{"compound": "cubic thallium tantalum selenide", "space_group": "I-43m, cubic", "method": "r²SCAN", "electronic contribution to the dielectric constant from r2SCAN": 7.25}